Simulation summary

compound & symmetry & system & theory & result \\
\hline
W2Ag2O7 & P-1 & at 300 K & DFT (r2SCAN) & median free path (heat carriers) 6.8 nm; median speed (heat carriers) 1.8 km/s; median lifetime (heat carriers) 3.9 ps \\
RbCaP3O9 & P-6c2 & - & DFT (r2SCAN) & distance to the next valence band 0.06 eV \\
BeMgTe2 & I-42d & - & hybrid DFT (HSE06) & calculated least direct gap 2.86 eV; calculated band gap with spin-orbit coupling 2.58 eV; calculated least direct gap with spin-orbit coupling 2.58 eV \\
Sn3InRh4Ba2 & P-4m2 & - & DFT (r2SCAN) & field gradient Vzz (Ba) -2.01 ×10²¹ V/m²; field gradient's asymmetry (Ba) 0.13; quadrupole coupling size (Ba) 11.5 MHz; highest NQR line (Ba) 5.74 MHz; field gradient Vzz (In) 1.95 ×10²¹ V/m²; field gradient's asymmetry (In) 0.00 \\